Simulation summary

- ZrS$_3$ monolayer/TiC(100): r²SCAN+rVV10 with HSE06 band edges (remark: this method failed a lab check: a barrier's change between two contacts, against spectra) Schottky barrier Φ$_n$ 0.106 eV, Schottky barrier Φ$_p$ 1.917 eV
- BaCaGaGe in Amm2: r²SCAN unscreened free-electron (Drude) plasma energy 2.16 eV, lowest principal unscreened plasma frequency 0.74 eV, position of the lowest plasmon resonance 11.19 eV, absorptance averaged over the solar spectrum in the opaque limit 56 %, visible light transmittance of a 10 nm film 30 %, spectral width of the hyperbolic regime 0.28 eV
- Hf$_2$In$_3$Pd$_4$ in P$\bar{3}$m1: r²SCAN V$_{zz}$ at the Hf nucleus 4.04 ×10²¹ V/m², η$_Q$(Hf) 0.00, magnitude of the Hf quadrupole coupling constant 330 MHz, highest ν$_{NQR}$(Hf) 70.6 MHz
- AlCuSSe(0 1 1) in I2$_1$2$_1$2$_1$, outermost layer Cu, subsurface S, from the bulk band edges: HSE surface IP 6.01 eV
- PdSSe in C2/m: r²SCAN V$_{zz}$ at the Se nucleus 36.0 ×10²¹ V/m², η$_Q$(Se) 0.05, V$_{zz}$ at the S nucleus 18.5 ×10²¹ V/m², η$_Q$(S) 0.21, magnitude of the S quadrupole coupling constant 31.0 MHz, highest ν$_{NQR}$(S) 15.6 MHz
- CuPtRhTi in Pmmm: HSE N(E) within ~0.2 eV of E$_F$ 0.146 states/eV per atom, shear modulus (VRH average) 104.6 GPa, aggregate Young's modulus Y (VRH) 271.6 GPa, Hill-averaged Poisson ratio 0.298, polycrystalline longitudinal sound velocity 5.423 km/s, transverse sound velocity v$_t$ of the polycrystalline aggregate 2.908 km/s
- As$_3$IrNi$_4$Y$_2$ in P$\bar{4}$m2: r²SCAN ratio of absorption cross-section to particle volume for a small sphere suspended in water at wavelengths of 400 to 700 nm 19 μm²/μm³, ratio of absorption cross-section to particle volume for a small sphere suspended in water at wavelengths of 700 to 1350 nm 6.5 μm²/μm³
- AlBeNa$_3$O$_8$Si$_2$ in P2$_1$2$_1$2: r²SCAN relative change in cell parameter a (%) for a relative volume change of 1% 0.32, Δb/b (%) per 1% ΔV/V 0.33, percent change in lattice parameter c per 1% change in volume 0.35
- HfO$_6$SnSr$_2$ in P2$_1$/c: r²SCAN frequency of the highest polar LO mode 727 1/cm
- LiO$_7$P$_2$V in P2$_1$: r²SCAN+U CBM effective mass 22.00 mₑ
- ordered In$_{0.5}$Al$_{0.5}$Sb in R3m: r²SCAN+D3(BJ)+SOC theoretical smallest direct gap 0.649 eV
- MgSn$_3$Sr$_2$Zn$_4$(0 0 1) in P$\bar{4}$m2, outermost layer half a plane of Sr, subsurface Sn: r²SCAN electron work function 3.10 eV